## LaPt₃Sn (P4mm, tetragonal)
r²SCAN results
La 5d electron count per atom (filled states): 2.1
DOS-weighted average of E − EF over occupied La 5d states: -3.25 eV
La 4f electron count per atom (filled states): 0.2
DOS-weighted average of E − EF over occupied La 4f states: -2.58 eV
Pt 5d electron count per atom (filled states): 9.0
DOS-weighted average of E − EF over occupied Pt 5d states: -3.40 eV